DFT results

When P21/c Ba2TiO4(10-1) on P21/m ZrS3(001) is calculated with r2SCAN+rVV10, the work of separation per unit area is 0.36 J/m2, the shortest nearest-neighbor distance across the interface is 3.02 angstrom and the interface dipole potential is -0.36 eV. When Hg3S2 (Fdd2) is calculated with r2SCAN+rVV10, the hole effective mass along the c axis is 0.48 m0, the hole eff. mass (b direction) is 0.62 m0 and the a-axis hole mass m_h,a is 1.7 m0.